First-principles data

## Bi<sub>2</sub>UO<sub>6</sub> (bismuth uranate) in P-3m1
derived from the RPA on the volume (on r2SCAN's orbitals) results
ρ<sub>RPA</sub>: 10.03 g/cc